According to r2SCAN+rVV10, D022 TaPd3 (space group I4/mmm) has an E_coh of 5.91 eV atom⁻¹.

According to DFT-r2SCAN, hexagonal La2O2S has an E_coh of 6.75 eV atom⁻¹.

At the RPA level, TaCl3 (space group C2/m) (on the r2SCAN+rVV10 structure) shows an E_coh of 4.24 eV atom⁻¹.